DFT results

crystal  space group  case  functional  remark  result
intermetallic TiFe3Co4  Pmmm  -  DFT (r2SCAN)  -  real part of the relative permittivity at 633 nm 6.0; imaginary part of the dielectric function at 633 nm 27
niobium titanium tungsten carbide (Nb2TiWC4)  P3m1  -  r²SCAN+SOC  -  calculated band gap 0.0 eV
lanthanum potassium fluoride (LaKF4)  P4/mmm  on the lattice of LaAgF4  DFT-PBEsol  -  polycrystalline shear modulus in the Voigt-Reuss-Hill approximation 32.19 GPa; aggregate Young's modulus Y (VRH) 85.46 GPa; C11 157.5 GPa; C12 61.93 GPa; C13 55.12 GPa
FrSnP  P63mc  -  hybrid DFT (HSE06)  -  calculated band gap 0.8 eV
rubidium lithium plutonium oxide (Rb2Li2PuO6)  R-3m  -  DFT (r2SCAN)  -  shortest Li–O bond length 1.85 Å; shortest Pu–O bond length 1.96 Å; shortest Rb–O bond length 3.02 Å
Ba2V3O9  P21  +1% biaxial strain in the (001) plane, other dimensions held  DFT-PBEsol  -  net spin moment 0.1 μ_B/atom
intermetallic Ca3La  P4/nmm  -  DFT (r2SCAN)  -  plasma frequency 2.29 eV; square root of the mean-square Fermi velocity 2.92 ×10⁵ m/s; ρ0λ product 30.5 ×10⁻¹⁶ Ω m²; lowest free-carrier plasma energy 2.14 eV; max. plasma freq. 2.35 eV; ρλ product along the best axis 29.0 ×10⁻¹⁶ Ω m²
molybdenite (moly disulfide)  P6_3/mmc  vacancy–F complex (VS–FS)  hybrid DFT (HSE06)  shallow levels aren't counted  lower limit of the stable charge-state range -1 e
TiSi4C4Sn  Cm  -  DFT (LDA)  -  DOS near EF (about ±0.2 eV) 0.305 states/eV per atom
CH8BeF4LiNO  P21/c  -  hybrid DFT (HSE06)  -  calculated band gap 8.0 eV
tetrapalladium sulfide (Pd4S)  P-42_1c  -  DFT (r2SCAN)  -  absorption cross section per particle volume (C_abs/V) for a small sphere immersed in water, 400 to 700 nm 16 μm²/μm³; absorption cross section per particle volume (C_abs/V) for a small sphere immersed in water, 700 to 1350 nm 6.0 μm²/μm³
magnesium cadmium sulfide (Mg5CdS6)  C2/m  Cd vacancy (VCd), in the growth that favours it most  r²SCAN with HSE06 band edges  further charges may be stable  formation energy with the Fermi level at midgap 0.11 eV
Sm3WO6(BO3)  P6_3  -  DFT (r2SCAN)  signs depend on the cell's orientation  piezoelectric constant e14 -0.19 C/m2; piezoelectric constant e15 0.54 C/m2; piezoelectric constant e31 0.40 C/m2; piezoelectric constant e33 0.52 C/m2
zirconium tantalum vanadium oxide (ZrTaVO6)  P4_2nm  -  r²SCAN+U  -  largest sphere-integrated spin magnetisation 1.55 μ_B; energy by which the best altermagnetic configuration is favored over the best non-altermagnetic one -0.9 meV per magnetic atom
paramontroseite VO2  Pnma  -2% biaxial strain in the (001) plane  DFT (r2SCAN)  -  lowest q = 0 optical phonon frequency ν_opt (minus sign if imaginary) 84.47 cm-1
Co3TeO6  R3  -  r²SCAN+U shifted to the HSE06 gap  -  long-wavelength refractive index 2.06; electronic dielectric constant 4.23; refractive index n (λ = 589 nm) 2.12; long-wavelength birefringence 0.045; Δn(589 nm) 0.050; photon energy hν at the 1 per micron onset of direct absorption 3.35 eV
intermetallic PdAu5Ga2Bi2  P3m1  -  PET-OMat-S (machine-learned potential)  doubtful: it relaxed to a cell whose proportions differ from the given one's by over 8%  C44 6.86 GPa; ν_VRH 0.450; polycrystalline longitudinal sound velocity 2.463 km/s; polycrystalline transverse sound velocity 0.741 km/s; Debye temperature ΘD from the average sound velocity 88.73 K
potassium scandium oxide (KScO2)  R-3m  at 300 K  DFT (r2SCAN)  -  lattice thermal conductivity κL of an individual 100 nm crystallite along the a axis 8.7 W/(m K); phonon thermal conductivity in the b direction inside one 100 nm grain 8.7 W/(m K); c-axis κph within one 100 nm crystallite 4.7 W/(m K)
L12 Ag3Mg  Pm-3m  -  rev-vdW-DF2  doubtful  mean magnitude of the group velocity on the Fermi surface 12.08 10⁵ m/s
sodium lithium cadmium fluoride (Na2LiCdF6)  P2_1/c  -  DFT (r2SCAN)  -  sodium electric field gradient (Vzz) -0.73 ×10²¹ V/m²; η of the EFG at Na 0.41; Na quadrupolar coupling constant CQ (absolute value) 1.84 MHz; frequency of the uppermost Na NQR line 0.943 MHz; lithium electric field gradient (Vzz) -0.172 ×10²¹ V/m²; η of the EFG at Li 0.57
intermetallic La2Zn5In3  Ibam  -  DFT (r2SCAN)  -  (ρλ)_max (worst transport axis) 24.1 ×10⁻¹⁶ Ω m²
Ag4Au3Sn2  C2/m  -  DFT (r2SCAN)  -  interband ε2 at 0.5 eV 138; interband ε2 at 0.75 eV 98; interband ε2 at 1 eV 48; interband ε2 at 1.25 eV 30; interband ε2 at 1.5 eV 22; interband ε2 at 2 eV 13
silver beryllium tin sulfide (Ag2BeSnS4)  I-4  H interstitial (H_i)  r²SCAN with HSE06 band edges  -  unpaired-spin count for q = +1 0.00; unpaired-spin count for q = 0 1; unpaired-spin count for q = -1 0.00
SrAg2Te2  P-3m1  -  hybrid DFT (HSE06)  -  calculated band gap 1.7 eV